First-principles data

formula; symmetry; theory; result
Fe₃MnO₁₆P₄; Pc, no. 7; r2SCAN+U; "mean atoms-in-molecules (AIM) basin volume for Mn 8.4 Å³; mean atoms-in-molecules (AIM) basin volume for Fe 7.9 Å³; mean atoms-in-molecules (AIM) basin volume for P 2.7 Å³; mean atoms-in-molecules (AIM) basin volume for O 14.5 Å³"
Pd₃Sn₂Y; P6₃/mmc, no. 194; r²SCAN; "mean atoms-in-molecules (AIM) basin volume for Y 15.2 Å³; mean atoms-in-molecules (AIM) basin volume for Pd 20.1 Å³; mean atoms-in-molecules (AIM) basin volume for Sn 20.1 Å³"
Hf2Ru5GeB2; P4/mbm; r²SCAN; "mean atoms-in-molecules (AIM) basin volume for Hf 12.1 Å³; mean atoms-in-molecules (AIM) basin volume for Ru 15.8 Å³; mean atoms-in-molecules (AIM) basin volume for Ge 13.2 Å³; mean atoms-in-molecules (AIM) basin volume for B 7.6 Å³"
HfNi₂Sb₂Zn; I4̄2d, no. 122; r²SCAN; "mean atoms-in-molecules (AIM) basin volume for Hf 14.5 Å³; mean atoms-in-molecules (AIM) basin volume for Ni 14.8 Å³; mean atoms-in-molecules (AIM) basin volume for Zn 13.9 Å³; mean atoms-in-molecules (AIM) basin volume for Sb 25.1 Å³"
Ag₂AuGa; Pnma, no. 62; r²SCAN; "mean atoms-in-molecules (AIM) basin volume for Ag 17.4 Å³; mean atoms-in-molecules (AIM) basin volume for Au 21.3 Å³; mean atoms-in-molecules (AIM) basin volume for Ga 14.4 Å³"
Dy₃NpRb₃S₈; R3̄m, no. 166; r2SCAN+rVV10; "mean atoms-in-molecules (AIM) basin volume for Rb 27.9 Å³; mean atoms-in-molecules (AIM) basin volume for Dy 15.8 Å³; mean atoms-in-molecules (AIM) basin volume for Np 19.0 Å³; mean atoms-in-molecules (AIM) basin volume for S 33.0 Å³"
HfLi₃Sc₃Se₈; R3̄m, no. 166; r²SCAN; "mean atoms-in-molecules (AIM) basin volume for Li 3.9 Å³; mean atoms-in-molecules (AIM) basin volume for Sc 10.7 Å³; mean atoms-in-molecules (AIM) basin volume for Hf 13.1 Å³; mean atoms-in-molecules (AIM) basin volume for Se 34.1 Å³"
In₃Pt₂RhY₃; P6̄2m, no. 189; r²SCAN; "mean atoms-in-molecules (AIM) basin volume for Y 15.4 Å³; mean atoms-in-molecules (AIM) basin volume for Rh 22.8 Å³; mean atoms-in-molecules (AIM) basin volume for Pt 29.3 Å³; mean atoms-in-molecules (AIM) basin volume for In 22.0 Å³"
MoNb₂Pd; P4/mmm, no. 123; r²SCAN; "mean atoms-in-molecules (AIM) basin volume for Nb 14.8 Å³; mean atoms-in-molecules (AIM) basin volume for Mo 17.5 Å³; mean atoms-in-molecules (AIM) basin volume for Pd 19.5 Å³"
Rb2NpI6; R-3; r2SCAN+rVV10; "mean atoms-in-molecules (AIM) basin volume for Rb 32.0 Å³; mean atoms-in-molecules (AIM) basin volume for Np 20.9 Å³; mean atoms-in-molecules (AIM) basin volume for I 52.4 Å³"
MgRh₂Zr; Fm3̄m, no. 225; r²SCAN; "mean atoms-in-molecules (AIM) basin volume for Mg 5.3 Å³; mean atoms-in-molecules (AIM) basin volume for Zr 12.9 Å³; mean atoms-in-molecules (AIM) basin volume for Rh 23.2 Å³"
InMg₂Rh₃; P4/mmm, no. 123; r²SCAN; "mean atoms-in-molecules (AIM) basin volume for Mg 5.2 Å³; mean atoms-in-molecules (AIM) basin volume for Rh 22.3 Å³; mean atoms-in-molecules (AIM) basin volume for In 14.7 Å³"
Al₃CaLiN₄; I4₁/a, no. 88; r²SCAN; "mean atoms-in-molecules (AIM) basin volume for Li 3.0 Å³; mean atoms-in-molecules (AIM) basin volume for Ca 12.1 Å³; mean atoms-in-molecules (AIM) basin volume for Al 3.8 Å³; mean atoms-in-molecules (AIM) basin volume for N 18.3 Å³"
Cu2Ag8In; C2/m; r²SCAN; "mean atoms-in-molecules (AIM) basin volume for Cu 13.2 Å³; mean atoms-in-molecules (AIM) basin volume for Ag 17.4 Å³; mean atoms-in-molecules (AIM) basin volume for In 17.9 Å³"
AuPdSn₆; C2/m, no. 12; r²SCAN; "mean atoms-in-molecules (AIM) basin volume for Pd 22.4 Å³; mean atoms-in-molecules (AIM) basin volume for Au 26.8 Å³; mean atoms-in-molecules (AIM) basin volume for Sn 27.6 Å³"
NbRh₅Zr₂; Pbam, no. 55; r²SCAN; "mean atoms-in-molecules (AIM) basin volume for Zr 12.3 Å³; mean atoms-in-molecules (AIM) basin volume for Nb 12.7 Å³; mean atoms-in-molecules (AIM) basin volume for Rh 18.3 Å³"
CaFeSn2O6; P42/nmc; r2SCAN+U; "mean atoms-in-molecules (AIM) basin volume for Ca 11.3 Å³; mean atoms-in-molecules (AIM) basin volume for Fe 10.9 Å³; mean atoms-in-molecules (AIM) basin volume for Sn 9.7 Å³; mean atoms-in-molecules (AIM) basin volume for O 12.8 Å³"
CoHfLa; P4/nmm, no. 129; r²SCAN; "mean atoms-in-molecules (AIM) basin volume for La 24.9 Å³; mean atoms-in-molecules (AIM) basin volume for Hf 17.0 Å³; mean atoms-in-molecules (AIM) basin volume for Co 23.3 Å³"
ordered KI₀.₇₅Cl₀.₂₅; Cmmm, no. 65; r2SCAN+rVV10; "mean atoms-in-molecules (AIM) basin volume for K 22.7 Å³; mean atoms-in-molecules (AIM) basin volume for I 60.7 Å³; mean atoms-in-molecules (AIM) basin volume for Cl 44.6 Å³"
BaFGaO₄Sr₂; I4/mcm, no. 140; r²SCAN; "mean atoms-in-molecules (AIM) basin volume for Ba 22.9 Å³; mean atoms-in-molecules (AIM) basin volume for Sr 15.6 Å³; mean atoms-in-molecules (AIM) basin volume for Ga 9.0 Å³; mean atoms-in-molecules (AIM) basin volume for O 15.0 Å³; mean atoms-in-molecules (AIM) basin volume for F 13.0 Å³"
Fe2CuAl; F-43m; r²SCAN; "mean atoms-in-molecules (AIM) basin volume for Fe 13.5 Å³; mean atoms-in-molecules (AIM) basin volume for Cu 14.7 Å³; mean atoms-in-molecules (AIM) basin volume for Al 7.1 Å³"
As₄La₈P₃S; R3̄m, no. 166; r2SCAN+rVV10; "mean atoms-in-molecules (AIM) basin volume for La 22.7 Å³; mean atoms-in-molecules (AIM) basin volume for As 35.0 Å³; mean atoms-in-molecules (AIM) basin volume for P 33.2 Å³; mean atoms-in-molecules (AIM) basin volume for S 30.5 Å³"
InSe3; P1; r2SCAN+rVV10; "mean atoms-in-molecules (AIM) basin volume for In 20.5 Å³; mean atoms-in-molecules (AIM) basin volume for Se 31.7 Å³"
FeHf₂Ni; P4/mmm, no. 123; r²SCAN; "mean atoms-in-molecules (AIM) basin volume for Hf 14.2 Å³; mean atoms-in-molecules (AIM) basin volume for Fe 17.1 Å³; mean atoms-in-molecules (AIM) basin volume for Ni 17.6 Å³"
MnN₂Ti; Pnma, no. 62; r²SCAN; "mean atoms-in-molecules (AIM) basin volume for Mn 9.6 Å³; mean atoms-in-molecules (AIM) basin volume for Ti 8.1 Å³; mean atoms-in-molecules (AIM) basin volume for N 13.3 Å³"
BaSe₄TlV; P2₁/m, no. 11; r2SCAN+rVV10; "mean atoms-in-molecules (AIM) basin volume for Tl 31.4 Å³; mean atoms-in-molecules (AIM) basin volume for Ba 27.1 Å³; mean atoms-in-molecules (AIM) basin volume for V 10.6 Å³; mean atoms-in-molecules (AIM) basin volume for Se 35.2 Å³"
ordered AgTe₀.₅S₀.₅; P1, no. 1; r²SCAN; "mean atoms-in-molecules (AIM) basin volume for Ag 20.1 Å³; mean atoms-in-molecules (AIM) basin volume for Te 28.6 Å³; mean atoms-in-molecules (AIM) basin volume for S 22.7 Å³"
Sc4NiRh2Pt; R-3m; r²SCAN; "mean atoms-in-molecules (AIM) basin volume for Sc 10.3 Å³; mean atoms-in-molecules (AIM) basin volume for Ni 19.1 Å³; mean atoms-in-molecules (AIM) basin volume for Rh 23.8 Å³; mean atoms-in-molecules (AIM) basin volume for Pt 25.5 Å³"
Au₄La₂Pt₃; Fmmm, no. 69; r²SCAN; "mean atoms-in-molecules (AIM) basin volume for La 19.4 Å³; mean atoms-in-molecules (AIM) basin volume for Pt 19.0 Å³; mean atoms-in-molecules (AIM) basin volume for Au 21.2 Å³"
GdIO₄; Pca2₁, no. 29; r2SCAN+rVV10; "mean atoms-in-molecules (AIM) basin volume for Gd 14.6 Å³; mean atoms-in-molecules (AIM) basin volume for I 14.9 Å³; mean atoms-in-molecules (AIM) basin volume for O 13.9 Å³"
Cu₂Ge₄O₁₃Sc₂; P2₁/m, no. 11; r2SCAN+U; "mean atoms-in-molecules (AIM) basin volume for Cu 11.2 Å³; mean atoms-in-molecules (AIM) basin volume for Sc 8.7 Å³; mean atoms-in-molecules (AIM) basin volume for Ge 7.5 Å³; mean atoms-in-molecules (AIM) basin volume for O 14.8 Å³"
La₃OPd; Pnma, no. 62; r²SCAN; "mean atoms-in-molecules (AIM) basin volume for La 25.8 Å³; mean atoms-in-molecules (AIM) basin volume for Pd 32.3 Å³; mean atoms-in-molecules (AIM) basin volume for O 13.8 Å³"